Computed values

Within DFT-r2SCAN, fischesserite Ag$_3$AuSe$_2$ is found to have a hole Fröhlich coupling constant of 0.94 and a Fröhlich coupling constant α$_e$ of 0.41.
Within DFT-r2SCAN, BaCaGa$_4$O$_8$ (No. 44) is found to have a hole Fröhlich coupling constant of 6.2 and a Fröhlich coupling constant α$_e$ of 2.3.
Within DFT-r2SCAN, CaZn2As2 (P-3m1) is found to have a hole Fröhlich coupling constant of 0.47 and a Fröhlich coupling constant α$_e$ of 0.44.